DFT-HSE06 predicts that Sr<sub>2</sub>CN<sub>2</sub>O (R-3m) has a cell parameter a of 3.815 Å, a unit cell dimension c of 24.21 Å, a theoretical density of 3.775 g/cm3 and an average nearest-neighbor distance of 1.914 Å.

r2SCAN+U gives ZnNiPt<sub>2</sub>O<sub>6</sub> (Cmmm) an α<sub>h</sub> of 0.975, a hole polaron stabilization energy of 34 meV, a hole effective mass including the polaron correction of 1.4 m0 and a mean longitudinal optical phonon energy of 35 meV.

DFT-r2SCAN predicts that La<sub>3</sub>AsO<sub>3</sub> (C2/m) has a bulk modulus B of 88 GPa.

DFT-r2SCAN gives AmZrO<sub>3</sub> (Pnma) a hole mass parallel to the c-axis of 7.7 m0, a hole effective mass along [100] of 15 m0 and a m<sub>h</sub>* (∥ b) of 19 m0.

DFT-r2SCAN predicts that Mn<sub>2</sub>ZnC (P6<sub>3</sub>/mmc) has a volume of 11 Å^3/atom.

DFT-r2SCAN gives LaZrS<sub>3</sub> (Pnma) a magnetic moment of 0.0 μ_B/atom.

DFT-r2SCAN predicts that Y3Au4Si4 (Immm) has an average Bader volume per Y atom of 15.2 Å^3, an average Bader volume per Au atom of 22.6 Å^3 and an average Bader volume per Si atom of 18.3 Å^3.

r2SCAN+rVV10 gives glassy As<sub>13</sub>Ge<sub>10</sub>Te<sub>77</sub> (remark: a learned potential made the glass) a vibrational specific heat (harmonic, T = 100 K) of 0.176 kJ/(kg K), a vibrational specific heat (harmonic, T = 150 K) of 0.195 kJ/(kg K), a vibrational specific heat (harmonic, T = 200 K) of 0.204 kJ/(kg K), a vibrational specific heat (harmonic, T = 250 K) of 0.208 kJ/(kg K), a vibrational specific heat (harmonic, T = 300 K) of 0.211 kJ/(kg K) and a vibrational specific heat (harmonic, T = 400 K) of 0.213 kJ/(kg K).

DFT-r2SCAN predicts that Cs<sub>2</sub>IrTe<sub>3</sub>O<sub>12</sub> (C2/m) (600 K) has a frequency at 50% cumulative lattice thermal conductivity of 47 1/cm and a frequency at 90% cumulative lattice thermal conductivity of 253 1/cm.

r2SCAN with HSE06 band edges predicts that a substitutional Cl impurity at the O site in Hf<sub>3</sub>O<sub>3</sub>N<sub>2</sub> (Cm) (position 2a, x/a = 0.81, y/b = 0, z/c = 0.32) has a donor level (+1/0) above E<sub>v</sub> of 3.54 eV, a donor level (+1/0) below E<sub>c</sub> of 0.89 eV, an acceptor level (0/-1) above E<sub>v</sub> of 3.75 eV and an acceptor level (0/-1) below E<sub>c</sub> of 0.67 eV.

DFT-r2SCAN gives Ca<sub>2</sub>Au<sub>3</sub>Si (Cm) an interband imaginary permittivity ε″ at 3 eV of 9.3 and an interband imaginary permittivity ε″ at 5 eV of 5.6.

r2SCAN with HSE06 band edges gives B on Si's site in 10H-SiC (P3m1) (site 1b at 1/3 2/3 0.1) an unpaired electron number in the q = 0 state of 1 and an unpaired electron number in the q = -1 state of 0.00.

r2SCAN+rVV10 predicts that K2PbHgTe4 (I-42m) has a volume of 34 Å^3/atom.

DFT-HSE06 gives Co<sub>2</sub>HTeO<sub>6</sub> (P1) a calculated E<sub>g</sub> of 3.9 eV.

DFT-HSE06 predicts that the (10-10) surface plane of CdZn<sub>4</sub>S<sub>5</sub> (P3m1) (outermost layer Cd<sub>2</sub>Zn<sub>3</sub>S<sub>5</sub>, subsurface Zn<sub>5</sub>S<sub>5</sub>, from the bulk band edges) has a surface ionization energy of 6.2 eV.

r2SCAN+rVV10 gives Sr<sub>4</sub>Bi<sub>2</sub>O (I4/mmm) (remark: has imaginary modes; without LO-TO splitting) a highest optical phonon frequency at Γ of 289 1/cm.